First-principles data

compound; space group; functional; result
hexagonal AuNaTe; P6₃/mmc; PBEsol; "unit cell volume 156.1 Å³; number of atoms in the cell 6; volume per atom 26.02 Å³"
monoclinic In₄Y₃La₂; P2₁/c; r2SCAN; "volume of the unit cell 553.1 Å³; number of formula units Z 2"
trigonal Pb₃Se₂Te; P3̄m1; r2SCAN; "volume of the unit cell 187.1 Å³; number of formula units Z 1"
monoclinic MgB₂Se₂S₂; Cm; PBEsol; "unit cell volume 256.4 Å³; number of atoms in the cell 14"